compound & theory & net moment [μB/formula unit] \\
\hline
spinel mercury chromium selenide & revPBE & 6.00 \\